Hf1 Mg4 Zn5 (space group P4/mmm) | r2SCAN meta-GGA | energy above hull: 58 meV/atom | cohesive energy: 2.17 eV/atom | states at Fermi level: 0.30 per eV per atom | unenhanced Sommerfeld coefficient: 7.1 mJ/(mol K²) | density: 5.78 g/cm³ | formation energy with spin-orbit coupling: -0.109 eV/atom
Ag1 Ni1 Se2 (space group P6_3/mmc) | r2SCAN meta-GGA | energy above hull: 59 meV/atom | cohesive energy: 3.36 eV/atom | states at Fermi level: 0.44 per eV per atom | unenhanced Sommerfeld coefficient: 4.20 mJ/(mol K²) | density: 6.50 g/cm³
Mg2Zr3N5 (space group I4/mmm) | r2SCAN, harmonic, at constant volume | harmonic heat capacity at 298 K by r2SCAN: 192 J/(mol K)
Mg1 O15 V6 (space group P1) | r2SCAN+U | energy above hull: 49 meV/atom | states at Fermi level: 0.05 per eV per atom | unenhanced Sommerfeld coefficient: 2.4 mJ/(mol K²) | density: 3.69 g/cm³
LaMg3Ga2 (space group C2/m) | a learned potential, quasi-harmonic to first order, at constant pressure, without any electrons' part, on a structure that the potential relaxed and DFT didn't | heat capacity at constant pressure at 300 K by a learned potential: 144.0 J/(mol K)
Ag1 Al3 Co2 (space group P4/mmm) | DFT (PBEsol) | lowest optical phonon at the zone centre (negative if imaginary): 76.89 cm⁻¹ | mean linear thermal expansion coefficient at 300 K: 11.55 10⁻⁶/K | mean Grüneisen parameter at 300 K: 1.755 | heat capacity at constant pressure at 300 K: 137.58 J/(mol K) | entropy at 298.15 K: 157.98 J/(mol K)
Ga5 Pt1 Y1 (space group P4/mmm) | r2SCAN meta-GGA | energy above hull: 25 meV/atom | cohesive energy: 4.03 eV/atom | states at Fermi level: 0.34 per eV per atom | unenhanced Sommerfeld coefficient: 5.60 mJ/(mol K²) | density: 8.15 g/cm³ | formation energy with spin-orbit coupling: -0.593 eV/atom
Bi2 Fe1 Ga1 O6 (space group R3) | r2SCAN+U, quasi-harmonic to first order, at constant pressure, with the electrons' part, if any | heat capacity at constant pressure at 300 K by r2SCAN+U: 206 J/(mol K)
ordered Nb0.5Ta0.5Al (space group Cmmm) | PBEsol+DMFT | electronic heat capacity coefficient γ: 2.102 mJ/(mol K²)
Eu1 Ga3 Ni2 (space group Cmcm) | r2SCAN meta-GGA | energy above hull: 0.0 meV/atom | cohesive energy: 3.89 eV/atom | states at Fermi level: 0.59 per eV per atom | unenhanced Sommerfeld coefficient: 8.40 mJ/(mol K²) | density: 8.06 g/cm³
P3 Si1 Sn1 (space group Pnma) | r2SCAN meta-GGA | energy above hull: 32 meV/atom | cohesive energy: 3.70 eV/atom | states at Fermi level: 0.25 per eV per atom | unenhanced Sommerfeld coefficient: 2.95 mJ/(mol K²) | density: 3.74 g/cm³ | formation energy with spin-orbit coupling: -0.080 eV/atom
NiGe (nickel germanide) (space group P2_13) | r2SCAN meta-GGA | lowest optical phonon at the zone centre (negative if imaginary): 84.77 cm⁻¹ | mean linear thermal expansion coefficient at 300 K: 18.07 10⁻⁶/K | mean Grüneisen parameter at 300 K: 2.599 | heat capacity at constant pressure at 300 K: 50.18 J/(mol K) | entropy at 298.15 K: 71.48 J/(mol K)
YFeAl4 (space group Pmma), (001) surface, 13.3 Å film | PBEsol+DMFT | electronic heat capacity coefficient γ: 10.782 mJ/(mol K²)
Au1 Ga3 Zr4 (space group Pmm2) | r2SCAN meta-GGA | energy above hull: 47 meV/atom | cohesive energy: 4.98 eV/atom | states at Fermi level: 0.79 per eV per atom | unenhanced Sommerfeld coefficient: 14.88 mJ/(mol K²) | density: 8.14 g/cm³ | formation energy with spin-orbit coupling: -0.664 eV/atom
Mg2 N8 Si5 (space group Cc) | r2SCAN meta-GGA | isochoric heat capacity (50 K): 12 J/(mol K) | isochoric heat capacity (100 K): 56 J/(mol K) | isochoric heat capacity (200 K): 147 J/(mol K) | isochoric heat capacity (298 K): 216 J/(mol K) | isochoric heat capacity (600 K): 315 J/(mol K) | isochoric heat capacity (1000 K): 350 J/(mol K)
hcp Co (space group P63/mmc) | PBEsol+DMFT | electronic heat capacity coefficient γ: 13.04 mJ/(mol K²) [experiment: Sommerfeld coefficient = 4.7 mJ/(mol K²) (hex)]
amorphous Sn79Ga13In8 oxide | r2SCAN+rVV10 (remark: a learned potential made the glass) | vibrational entropy at 300 K: 2.36 k_B per atom | zero-point energy: 68.8 meV/atom
PuSe2 (plutonium diselenide) (space group P4/nmm) | r2SCAN meta-GGA | energy above hull: 13 meV/atom | cohesive energy: 4.41 eV/atom | states at Fermi level: 0.62 per eV per atom | unenhanced Sommerfeld coefficient: 4.38 mJ/(mol K²) | density: 9.30 g/cm³ | formation energy with spin-orbit coupling: -1.616 eV/atom
Sr6InRu2O12 (space group C2/m) | r2SCAN meta-GGA | energy above hull: 0.0 meV/atom | cohesive energy: 5.27 eV/atom | states at Fermi level: 0.22 per eV per atom | unenhanced Sommerfeld coefficient: 10.7 mJ/(mol K²) | density: 5.70 g/cm³
Co1 O6 Te1 Zn1 (space group P-31c) | r2SCAN+U | isochoric heat capacity (50 K): 19.8 J/(mol K) | isochoric heat capacity (100 K): 57.6 J/(mol K) | isochoric heat capacity (200 K): 121.5 J/(mol K) | isochoric heat capacity (298 K): 162.0 J/(mol K) | isochoric heat capacity (600 K): 204.3 J/(mol K) | isochoric heat capacity (1000 K): 216.9 J/(mol K)
Co1 Rh1 Si2 Sr1 (space group I-4m2) | r2SCAN meta-GGA | energy above hull: 23 meV/atom | cohesive energy: 4.96 eV/atom | states at Fermi level: 0.30 per eV per atom | unenhanced Sommerfeld coefficient: 3.50 mJ/(mol K²) | density: 5.87 g/cm³
Sc2TiInC (space group P4/mmm) | r2SCAN meta-GGA | energy above hull: 32 meV/atom | cohesive energy: 5.27 eV/atom | states at Fermi level: 0.42 per eV per atom | unenhanced Sommerfeld coefficient: 4.95 mJ/(mol K²) | density: 5.04 g/cm³
perovskite YRuO3, +2.4% (010) biaxial strain, out-of-plane dimension fixed | PBEsol+DMFT | electronic heat capacity coefficient γ: 58.90 mJ/(mol K²)
Cu4 Sn4 Tm3 (space group C2/m) | r2SCAN meta-GGA (remark: 4f levels left out) | energy above hull: 25 meV/atom | states at Fermi level: 0.21 per eV per atom | unenhanced Sommerfeld coefficient: 5.4 mJ/(mol K²) | density: 9.36 g/cm³ | formation energy with spin-orbit coupling: -0.529 eV/atom
Cu1 O6 Sc3 (space group Imma) | PET-MAD, harmonic, at constant volume, on a structure that the potential relaxed and DFT didn't | harmonic heat capacity at 298 K by a learned potential: 189 J/(mol K)
Co2Pt (space group I4/mmm) | PBEsol+DMFT | electronic heat capacity coefficient γ: 58.92 mJ/(mol K²)
monoclinic cesium hydrogen sulfate (CsHSO4) | r2SCAN meta-GGA | vibrational entropy (50 K): 33.6 J/(mol K) | vibrational entropy (100 K): 72.8 J/(mol K) | vibrational entropy (200 K): 126.0 J/(mol K) | vibrational entropy (298 K): 165.2 J/(mol K) | vibrational entropy (600 K): 252.0 J/(mol K) | vibrational entropy (1000 K): 328.3 J/(mol K)
La1 O6 Rh2 Sr1 (space group Imm2) | r2SCAN meta-GGA | energy above hull: 15 meV/atom | cohesive energy: 5.47 eV/atom | states at Fermi level: 0.39 per eV per atom | unenhanced Sommerfeld coefficient: 9.3 mJ/(mol K²) | density: 7.14 g/cm³
Ge1 Pt1 Ti1 (space group P-6m2) | PBEsol+DMFT | electronic heat capacity coefficient γ: 4.203 mJ/(mol K²)
Ni1 O6 Sr2 Te1 (space group I4/m) | r2SCAN+U | vibrational entropy (50 K): 16 J/(mol K) | vibrational entropy (100 K): 60 J/(mol K) | vibrational entropy (200 K): 150 J/(mol K) | vibrational entropy (298 K): 223 J/(mol K) | vibrational entropy (600 K): 376 J/(mol K) | vibrational entropy (1000 K): 498 J/(mol K)
Co2 La2 Si1 (space group C2/c) | r2SCAN meta-GGA | energy above hull: 136 meV/atom | cohesive energy: 4.67 eV/atom | states at Fermi level: 0.30 per eV per atom | unenhanced Sommerfeld coefficient: 3.55 mJ/(mol K²) | density: 7.17 g/cm³
Cu1 Ru3 Y2 (space group R-3m) | PBEsol+DMFT | electronic heat capacity coefficient γ: 17.322 mJ/(mol K²)